- CeSF (P4/nmm): PBE magnetic moment per formula unit 0.98 μB
- CuCr4VSe8 (F-43m): r²SCAN magnetic moment per formula unit 14.0 μB